With r2SCAN meta-GGA, we obtain for ZrTi2Ga2 (space group P4/mbm) a per-atom electron population of the occupied Zr(4d) states of 3.1, a centre of gravity of the occupied Zr 4d states with respect to the Fermi energy of -1.39 eV, a per-atom electron population of the occupied Ti(3d) states of 2.9, a centre of gravity of the occupied Ti 3d states with respect to the Fermi energy of -1.25 eV, a per-atom electron population of the occupied Ga(4s) states of 1.1 and a centre of gravity of the occupied Ga 4s states with respect to the Fermi energy of -6.69 eV.
With r2SCAN+rVV10, we obtain for C2H5ClN4 (space group P21/c) a per-atom electron population of the occupied C(2p) states of 2.5, a carbon 2p band centre (filled states only, valence band top at zero) of -5.76 eV, a per-atom electron population of the occupied H(1s) states of 0.6, a hydrogen 1s band centre (filled states only, valence band top at zero) of -7.10 eV, a per-atom electron population of the occupied N(2p) states of 3.5 and a nitrogen 2p band centre (filled states only, valence band top at zero) of -5.31 eV.
With r2SCAN meta-GGA, we obtain for Li₃UN₃ (space group Pm3̄m, #221) a per-atom electron population of the occupied U(6d) states of 2.2, a uranium 6d band centre (filled states only, valence band top at zero) of -3.56 eV, a per-atom electron population of the occupied U(5f) states of 2.7, a uranium 5f band centre (filled states only, valence band top at zero) of -1.76 eV, a per-atom electron population of the occupied N(2p) states of 4.0 and a nitrogen 2p band centre (filled states only, valence band top at zero) of -2.36 eV.
Calculations on CrPt₆Ag (space group P4/mmm, #123) with r2SCAN meta-GGA yield a per-atom electron population of the occupied Cr(3d) states of 4.9, a centre of gravity of the occupied Cr 3d states with respect to the Fermi energy of -2.29 eV, a per-atom electron population of the occupied Pt(5d) states of 9.0, a centre of gravity of the occupied Pt 5d states with respect to the Fermi energy of -3.38 eV, a per-atom electron population of the occupied Ag(4d) states of 9.8 and a centre of gravity of the occupied Ag 4d states with respect to the Fermi energy of -4.46 eV.